crystal	space group	method	bulk modulus B [GPa]
orthorhombic RbBO2	Cmc2_1	r2SCAN+rVV10	42
Nb2TaC3	P-3m1	GGA-PBEsol	328
monoclinic BaP3	C2/m	r²SCAN	46
rhombohedral AlBNAs	R3m	GGA-PBEsol	153
orthorhombic BaP2O3N2	Pmn2_1	r²SCAN	60
orthorhombic OsS2	Pnnm	PET-OMAD-S (machine-learned potential)	170
monoclinic CoO(OH)	Cm	r2SCAN+U	192
monoclinic Li12ScF15	C2/m	r²SCAN	70